Formula & Symmetry & Theory & Remark & Undoped Seebeck coefficient (300 K) [μV/K] & Undoped Seebeck coefficient (600 K) [μV/K] & Undoped Seebeck coefficient (900 K) [μV/K] \\
\hline
AgCu3In4Te8 & P1, #1 & r2SCAN + SOC & The undoped crystal's own electrons and holes change the coefficient by 10 μV/K or more up to 10¹⁸ per cm³ at 600 K and up to 10¹⁹ at 900 K, and the second set's often at heavier doping and lower temperature too. Those values, of which some even have their sign reversed, hang on the gap, and on giving electrons and holes the same relaxation time. r2SCAN usually makes a gap too narrow. HSE06 gives these bands a gap of 0.75 eV & -398 & -193 & -137 \\